First-principles data

At the r²SCAN level, Rb2PdH4 (P42/mnm, #136) shows a vibrational free energy (50 K) of 111 meV/atom, a vibrational free energy (100 K) of 107 meV/atom, a vibrational free energy (200 K) of 90 meV/atom, a vibrational free energy (298 K) of 67 meV/atom, a vibrational free energy (600 K) of -33 meV/atom and a vibrational free energy (1000 K) of -212 meV/atom.

At the r²SCAN level, Ta4Nb4W (I4/mmm, #139) shows a plasma frequency of 6.48 eV, a rms Fermi velocity of 5.10 ×10⁵ m/s, a resistivity times mean free path of 6.30 ×10⁻¹⁶ Ω m², a lowest plasma frequency of 5.66 eV, a highest plasma frequency of 7.87 eV and a resistivity times mean free path along best axis of 4.22 ×10⁻¹⁶ Ω m².

According to r²SCAN, CeMgRu (C2/m) has a formation energy of -0.34 eV per atom.

At the r²SCAN level, CuGaSnTe4 (I-4, #82) shows a formation energy of -0.27 eV per atom.